Computed values

When Mg4Al3 (C2/m) is calculated with DFT-r2SCAN, the plasma frequency is 7.94 eV, the rms Fermi velocity is 11.2 ×10⁵ m/s, the resistivity times mean free path is 9.22 ×10⁻¹⁶ Ω m², the lowest plasma frequency is 7.15 eV, the highest plasma frequency is 8.59 eV and the resistivity times mean free path along best axis is 8.15 ×10⁻¹⁶ Ω m².

We ran DFT-PBEsol on AgNaF6 (R-3, rhombohedral) (+1% uniaxial strain along [1-100]) and found that its lowest optical phonon at the zone centre (negative if imaginary) is 74.74 cm⁻¹, its mean electronic relative permittivity is 2.736 and its long-wavelength refractive index (mean over directions) is 1.654.

When GdBaO3 (R-3c, rhombohedral) is calculated with DFT-r2SCAN, the formation energy is -2.94 eV/atom.

When ordered MgGeAs1.5P0.5 (C2, monoclinic) (at 300 K) is calculated with DFT-r2SCAN, the median free path (heat carriers) is 180 nm, the median speed (heat carriers) is 2.6 km/s and the median lifetime (heat carriers) is 60 ps.